At the r²SCAN level, dissakisite CaLaMgAl2Si3O13H shows a bulk elastic modulus of 135 GPa.
According to r²SCAN, Ca2SbO2Se2 (C2/m) has a Sb 5s orbital occupancy per atom of 1.5, an EF-referenced center of mass of the occupied Sb 5s partial DOS of -8.35 eV, a Sb 5p orbital occupancy per atom of 1.7, an EF-referenced center of mass of the occupied Sb 5p partial DOS of -5.13 eV, an O 2p orbital occupancy per atom of 5.2 and an EF-referenced center of mass of the occupied O 2p partial DOS of -3.64 eV.
At the r2SCAN+rVV10 level, La5SbSe4 (I4/mmm) shows an imaginary part of the interband dielectric function at 3 eV of 3.3 and an imaginary part of the interband dielectric function at 5 eV of 6.9.
At the r²SCAN level, Ba3Ti2O7 (Fmm2) (at 300 K) shows a phonon thermal conductivity along the a axis of 5.0 W m-1 K-1, a b-axis lattice thermal conductivity of 2.8 W m-1 K-1 and a κ_lat (c axis) of 4.4 W m-1 K-1.
According to GGA-PBEsol, Sr2TlKBr6 (#146) has a static dielectric constant of 7.
According to r²SCAN, Cu2GaAlSe2S2 (C2) has a powder SHG coefficient of 10.2 pm/V, a maximum SHG coefficient d for parallel pump and harmonic polarizations of 17.2 pm/V and a Miller's delta of 0.041 pm/V.
According to r2SCAN with HSE06's shift, glassy Se0.94Ga0.06 (remark: a learned potential made the glass) has an index of refraction (n) for 1550 nm light of 2.638.
At the r²SCAN level, Zn3Sr2Ge (#69) shows a ratio of absorption cross-section to particle volume for a small sphere suspended in water at wavelengths of 400 to 700 nm of 30 μm²/μm³ and a ratio of absorption cross-section to particle volume for a small sphere suspended in water at wavelengths of 700 to 1350 nm of 5.6 μm²/μm³.